compound	symmetry	theory	hole mass (harmonic mean over directions) [m_e]
PbTlSeBr	R3m, #160	rev-vdW-DF2	0.384